Calculated properties

Calculations on Sc7CBr12 (R3) with r2SCAN+rVV10 yield an energy above hull of 0.0 meV/atom, a cohesive energy of 4.51 eV/atom and a density of 4.35 g/cm³.